First-principles data

calcium cobalt oxide (Ca₂CoO₄) in Fddd, no. 70 by r2SCAN => unit cell volume 782.3 Å³, number of atoms in the cell 56, volume per atom 13.97 Å³
Ac2O3 in P-3m1 by r2SCAN => volume of the unit cell (Z = 1) 91.70 Å³
lead iron hafnium oxide (PbFe₂HfO₆) in R32, no. 155 by r2SCAN => cell volume V (hexagonal axes) 349.9 Å³, number of atoms in the cell 30
ordered LaSn₀.₅Si₀.₅ in Amm2, no. 38 by r2SCAN => cell volume V (16 atoms) 464.6 Å³, volume per atom 29.04 Å³